DFT results

* SrCu2F8 (space group I422): r2SCAN+SOC valence spin splitting 0.00 meV, conduction spin splitting 0.00 meV